{"compound": "Y2IrCuC", "space_group": "P4/mmm, No. 123", "method": "r2SCAN meta-GGA", "principal EFG component Vzz at the C site [×10²¹ V/m²]": -3.51, "asymmetry parameter η of the C EFG tensor": 0.00}
{"compound": "Y2Zn3Ge", "space_group": "Pmm2", "method": "r2SCAN meta-GGA", "principal EFG component Vzz at the Ge site [×10²¹ V/m²]": -4.90, "asymmetry parameter η of the Ge EFG tensor": 0.07, "magnitude of the Ge quadrupole coupling constant [MHz]": 23.2, "Ge NQR frequency ν_NQR (highest line) [MHz]": 3.87}
{"compound": "KAgPuCl6", "space_group": "P-31c, No. 163", "method": "r2SCAN+U", "principal EFG component Vzz at the K site [×10²¹ V/m²]": -0.51, "asymmetry parameter η of the K EFG tensor": 0.34, "magnitude of the K quadrupole coupling constant [MHz]": 0.744, "K NQR frequency ν_NQR (highest line) [MHz]": 0.379, "principal EFG component Vzz at the Ag site [×10²¹ V/m²]": 1.23, "asymmetry parameter η of the Ag EFG tensor": 0.40}
{"compound": "Gd3ZnO", "space_group": "Pm-3m, No. 221", "method": "r2SCAN meta-GGA", "principal EFG component Vzz at the Gd site [×10²¹ V/m²]": -11.5, "asymmetry parameter η of the Gd EFG tensor": 0.12, "magnitude of the Gd quadrupole coupling constant [MHz]": 353, "Gd NQR frequency ν_NQR (highest line) [MHz]": 177, "principal EFG component Vzz at the Zn site [×10²¹ V/m²]": -0.44, "asymmetry parameter η of the Zn EFG tensor": 0.00}